NaFeCr₄S₈ (No. 216), start: HSE06 by DFT (HSE06) -> HSE06 starting-point band gap for G0W0 1.55 eV